Q: What does r²SCAN with HSE06 band edges give for Ge vacancy in Ge3N4 (space group P31c) (site 6c at 0.09 0.83 0.3) (remark: further charges may be stable)?
A: The no. of unpaired electrons for defect charge +2 is 0.00, the no. of unpaired electrons for defect charge 0 is 0.00, the no. of unpaired electrons for defect charge -1 is 1, the no. of unpaired electrons for defect charge -2 is 0.00, the no. of unpaired electrons for defect charge -3 is 1 and the no. of unpaired electrons for defect charge -4 is 0.00.

Task: estimate the r²SCAN with HSE06 band edges result for an Al atom occupying a Ti lattice site (Al(Ti)) in columbite titanium dioxide.
Answer: no. of unpaired electrons for defect charge +1 0.00, no. of unpaired electrons for defect charge 0 1 and no. of unpaired electrons for defect charge -1 0.00

Task: estimate the r²SCAN+rVV10 with HSE06 band edges result for a Te monovacancy (V(Te)) in rhombohedral KLaTe2 (space group R-3m) (remark: further charges may be stable).
Answer: no. of unpaired electrons for defect charge +2 0.00 and no. of unpaired electrons for defect charge +1 1

Task: estimate the r²SCAN with HSE06 band edges result for a vanadium atom occupying a Cu lattice site in cubic Tb3Cu3Sb4 (space group I-43d) (remark: further charges may be stable).
Answer: no. of unpaired electrons for defect charge 0 4 and no. of unpaired electrons for defect charge -1 5

Q: What does r²SCAN+rVV10 with HSE06 band edges give for a Ge atom occupying an As lattice site (Ge(As)) in α-arsenic telluride (space group C2/m) (4i site at (0.29, 0, 0.86)) (remark: further charges may be stable)?
A: The no. of unpaired electrons for defect charge 0 is 1 and the no. of unpaired electrons for defect charge -1 is 0.00.

Task: estimate the r²SCAN+rVV10 with HSE06 band edges result for Sn on Bi's site in La3Cu3Bi4 (space group I-43d).
Answer: no. of unpaired electrons for defect charge 0 1 and no. of unpaired electrons for defect charge -1 0.00

Task: estimate the r²SCAN with HSE06 band edges result for Ga vacancy in chalcopyrite CuGaSe2 (space group I-42d) (remark: further charges may be stable).
Answer: no. of unpaired electrons for defect charge 0 1, no. of unpaired electrons for defect charge -1 2, no. of unpaired electrons for defect charge -2 1 and no. of unpaired electrons for defect charge -3 0.00

Task: estimate the r²SCAN+rVV10 with HSE06 band edges result for a N atom occupying a Se lattice site (N(Se)) in orthorhombic Cd3SeS2 (space group Fdd2) (remark: further charges may be stable).
Answer: no. of unpaired electrons for defect charge 0 1 and no. of unpaired electrons for defect charge -1 0.00

Task: estimate the r²SCAN+rVV10 with HSE06 band edges result for N on Se's site in AgCu2TaSe4 (space group P-42m) (remark: further charges may be stable).
Answer: no. of unpaired electrons for defect charge 0 1 and no. of unpaired electrons for defect charge -1 0.00

Task: estimate the r²SCAN+rVV10 with HSE06 band edges result for a Te-on-Zn antisite (Te(Zn)) in cubic Mg3ZnTe4 (space group P-43m).
Answer: no. of unpaired electrons for defect charge +2 0.00, no. of unpaired electrons for defect charge +1 1, no. of unpaired electrons for defect charge 0 0.00, no. of unpaired electrons for defect charge -1 1 and no. of unpaired electrons for defect charge -2 0.00

Q: What does r²SCAN+rVV10 with HSE06 band edges give for a Ba monovacancy (V(Ba)) in monoclinic barium diselenide (space group C2/c) (remark: further charges may be stable)?
A: The no. of unpaired electrons for defect charge +2 is 0.00, the no. of unpaired electrons for defect charge +1 is 1, the no. of unpaired electrons for defect charge 0 is 2, the no. of unpaired electrons for defect charge -1 is 1 and the no. of unpaired electrons for defect charge -2 is 0.00.

Task: estimate the r²SCAN+rVV10 with HSE06 band edges result for a N atom occupying a Se lattice site (N(Se)) in 3R-molybdenum diselenide (Wyck. 3a, frac. coords. 0 0 0.25).
Answer: no. of unpaired electrons for defect charge 0 1 and no. of unpaired electrons for defect charge -1 0.00

Q: What does r²SCAN with HSE06 band edges give for a Bi interstitial (Bi(i)) in tetragonal Ag3BiO3 (space group I4_1) (remark: further charges may be stable)?
A: The no. of unpaired electrons for defect charge +3 is 0.00, the no. of unpaired electrons for defect charge +1 is 0.00, the no. of unpaired electrons for defect charge 0 is 1 and the no. of unpaired electrons for defect charge -1 is 0.00.

Q: What does r²SCAN with HSE06 band edges give for H at an interstitial site (H(i)) in rhombohedral AgCu3O2 (space group R-3m)?
A: The no. of unpaired electrons for defect charge +1 is 0.00, the no. of unpaired electrons for defect charge 0 is 1 and the no. of unpaired electrons for defect charge -1 is 0.00.

Q: What does r²SCAN with HSE06 band edges give for N on O's site in post-perovskite MgGeO3 (space group Cmcm) (site 8f at 0 0.37 0.56)?
A: The no. of unpaired electrons for defect charge +2 is 1, the no. of unpaired electrons for defect charge +1 is 0.00, the no. of unpaired electrons for defect charge 0 is 1 and the no. of unpaired electrons for defect charge -1 is 0.00.

Q: What does r²SCAN+rVV10 with HSE06 band edges give for an As atom occupying a Se lattice site (As(Se)) in rock-salt strontium selenide?
A: The no. of unpaired electrons for defect charge +1 is 2, the no. of unpaired electrons for defect charge 0 is 1 and the no. of unpaired electrons for defect charge -1 is 0.00.

Q: What does r²SCAN with HSE06 band edges give for a N atom occupying an O lattice site (N(O)) in orthorhombic LaV2O6(IO3) (space group Pbcm) (4d site at (0.46, 0.78, 0.25)) (remark: further charges may be stable)?
A: The no. of unpaired electrons for defect charge +3 is 0.00, the no. of unpaired electrons for defect charge +2 is 1, the no. of unpaired electrons for defect charge +1 is 0.00 and the no. of unpaired electrons for defect charge -1 is 0.00.

Task: estimate the r²SCAN+rVV10 with HSE06 band edges result for a Ge-on-As antisite (Ge(As)) in orthorhombic K2GeAs2 (space group Ibam).
Answer: no. of unpaired electrons for defect charge 0 1 and no. of unpaired electrons for defect charge -1 0.00

Task: estimate the r²SCAN with HSE06 band edges result for an O monovacancy (V(O)) in monoclinic hafnium titanate (space group P2/c) (4g site at (0.24, 0.08, 0.59)) (remark: further charges may be stable).
Answer: no. of unpaired electrons for defect charge +2 0.00, no. of unpaired electrons for defect charge +1 1 and no. of unpaired electrons for defect charge 0 0.00

Q: What does r²SCAN with HSE06 band edges give for interstitial Zr in Mg4ZrN4 (space group P-1) (remark: further charges may be stable)?
A: The no. of unpaired electrons for defect charge +4 is 0.00, the no. of unpaired electrons for defect charge +3 is 1 and the no. of unpaired electrons for defect charge +2 is 2.

Q: What does r²SCAN with HSE06 band edges give for a Zn monovacancy (V(Zn)) in tetragonal Zn3BeS4 (space group I-42m) (Wyck. 2a, frac. coords. 0 0 0)?
A: The no. of unpaired electrons for defect charge +2 is 0.00, the no. of unpaired electrons for defect charge -1 is 1 and the no. of unpaired electrons for defect charge -2 is 0.00.

Task: estimate the r²SCAN with HSE06 band edges result for a Si atom occupying an Al lattice site (Si(Al)) in tetragonal CuAlGeS4 (space group I-4).
Answer: no. of unpaired electrons for defect charge +1 0.00, no. of unpaired electrons for defect charge 0 1, no. of unpaired electrons for defect charge -1 0.00, no. of unpaired electrons for defect charge -2 1 and no. of unpaired electrons for defect charge -3 0.00

Q: What does r²SCAN with HSE06 band edges give for a Li atom occupying a Zn lattice site (Li(Zn)) in cubic MgZn3Se4 (space group P-43m) (remark: further charges may be stable)?
A: The no. of unpaired electrons for defect charge 0 is 1 and the no. of unpaired electrons for defect charge -1 is 0.00.

Task: estimate the r²SCAN with HSE06 band edges result for a Ti atom occupying a Nb lattice site (Ti(Nb)) in orthorhombic Mg3Nb2O8 (space group Cmce).
Answer: no. of unpaired electrons for defect charge +2 1, no. of unpaired electrons for defect charge +1 0.00, no. of unpaired electrons for defect charge 0 1 and no. of unpaired electrons for defect charge -1 0.00

Q: What does r²SCAN with HSE06 band edges give for a Mn atom occupying a Zn lattice site (Mn(Zn)) in tetragonal Cs3ZnH5 (space group I4/mcm)?
A: The no. of unpaired electrons for defect charge +1 is 4, the no. of unpaired electrons for defect charge 0 is 5 and the no. of unpaired electrons for defect charge -1 is 4.

Q: What does r²SCAN with HSE06 band edges give for a Ta interstitial (Ta(i)) in tetragonal lutetium tantalate (space group I4_1/a) (remark: further charges may be stable; From another starting structure this defect rearranged the whole cell, so a lower form exists, its energies are upper limits, and its levels may be wrong)?
A: The no. of unpaired electrons for defect charge +5 is 0.00, the no. of unpaired electrons for defect charge +3 is 0.00, the no. of unpaired electrons for defect charge +1 is 0.00, the no. of unpaired electrons for defect charge 0 is 1 and the no. of unpaired electrons for defect charge -1 is 0.00.

Task: estimate the r²SCAN+rVV10 with HSE06 band edges result for a Fe atom occupying a Te lattice site (Fe(Te)) in rhombohedral Bi6TeO12 (space group R-3) (remark: further charges may be stable).
Answer: no. of unpaired electrons for defect charge +3 1, no. of unpaired electrons for defect charge +2 4, no. of unpaired electrons for defect charge +1 3, no. of unpaired electrons for defect charge -1 3, no. of unpaired electrons for defect charge -2 4 and no. of unpaired electrons for defect charge -3 5

Q: What does r²SCAN+rVV10 with HSE06 band edges give for Al on Sn's site in K3Na2SnP3 (space group Cmce) (remark: further charges may be stable)?
A: The no. of unpaired electrons for defect charge +1 is 0.00, the no. of unpaired electrons for defect charge 0 is 1 and the no. of unpaired electrons for defect charge -1 is 0.00.

Q: What does r²SCAN with HSE06 band edges give for a Sr atom occupying an Ag lattice site (Sr(Ag)) in monoclinic LaAg3P2S8 (space group C2/c) (8f (0.15, 0.11, 0.77))?
A: The no. of unpaired electrons for defect charge +1 is 0.00 and the no. of unpaired electrons for defect charge 0 is 1.

Task: estimate the r²SCAN with HSE06 band edges result for a Cr atom occupying a Sn lattice site (Cr(Sn)) in wurtz-kesterite Li2ZnSnSe4.
Answer: no. of unpaired electrons for defect charge +1 1, no. of unpaired electrons for defect charge 0 2 and no. of unpaired electrons for defect charge -1 3

Q: What does r²SCAN with HSE06 band edges give for a Ti interstitial (Ti(i)) in monoclinic lead titanate (space group C2/c) (remark: further charges may be stable)?
A: The no. of unpaired electrons for defect charge +4 is 0.00, the no. of unpaired electrons for defect charge +3 is 1 and the no. of unpaired electrons for defect charge +2 is 2.

Q: What does r²SCAN with HSE06 band edges give for a P monovacancy (V(P)) in cubic RhPSe (space group P2_13) (remark: further charges may be stable)?
A: The no. of unpaired electrons for defect charge +1 is 0.00, the no. of unpaired electrons for defect charge 0 is 1 and the no. of unpaired electrons for defect charge -1 is 0.00.